{"compound": "tetragonal NiPdLa4", "space_group": "P4/mcc", "method": "MACE-MPA-0 (machine-learned potential)", "conventional cell volume [Å³]": 337.0, "number of formula units Z": 2, "volume per atom [Å³]": 28.09}
{"compound": "orthorhombic Sn3Mg4", "space_group": "Immm", "method": "HSE", "conventional cell volume (Z = 2) [Å³]": 327.9}
{"compound": "monoclinic Nb3LaO9", "space_group": "C2/m", "method": "r²SCAN", "conventional cell volume (Z = 4) [Å³]": 735.3}
{"compound": "cubic BiSnCu4", "space_group": "F-43m", "method": "HISS", "conventional cell volume [Å³]": 397.9, "number of atoms in the cell": 24}